DFT results

* FeVO₄ (I4₁md, tetragonal): r²SCAN+U net spin moment 0.00 μB/atom